Task: estimate the r²SCAN+rVV10 result for trigonal La3BiSe2 (lanthanum bismuth selenide) [P-3m1].
Answer: cell volume 184.3 Å³ and number of atoms in the cell 6

Q: What does PET-OMAD-S (machine-learned potential) give for tetragonal ordered In0.6Ga0.4P [I-4m2]?
A: The cell volume is 464.2 Å³ and the number of atoms in the cell is 20.